Calculated properties

1. Fe₃Pt₂ (space group P4/mmm, no. 123): GGA-PBEsol current-weighted MFP at 300 K 31 nm, spin polarisation of the current towards the majority spin 86 %